DFT results

Ga5CuO8 in F-43m, no. 216 by HSE06 -> total magnetic moment per formula unit 0.00 μB